DFT results

hexagonal BaY3(O2)F9 (P-6m2) was studied in r²SCAN+rVV10, where its magnetic moment equals 0.00 μ_B/atom.
rock-salt beryllium monoxide was studied in hybrid DFT (HSE06), where its magnetic moment equals 0.00 μ_B/atom.
Within DFT (r2SCAN), monoclinic Hf6V2Ge (C2/m) is found to have a magnetic moment of 0.00 μ_B/atom.
Within DFT (r2SCAN), monoclinic Ca8Al3 (C2/m) (remark: the magnetic order is undecided) is found to have a magnetic moment of 0.05 μ_B/atom.
Within MS-PBEl, tetragonal PbFe2S4 (I4/m) is found to have a magnetic moment of 0.00 μ_B/atom.
Within DFT (r2SCAN), orthorhombic Sc2As (Pnma) is found to have a magnetic moment of 0.33 μ_B/atom.
Within r²SCAN+rVV10, tetragonal YNi2Ga2 (P4/nmm) (remark: the magnetic order is undecided) is found to have a magnetic moment of 0.00 μ_B/atom.
Within DFT (r2SCAN), monoclinic V5Ru2Pt3 (C2/m) is found to have a magnetic moment of 0.00 μ_B/atom.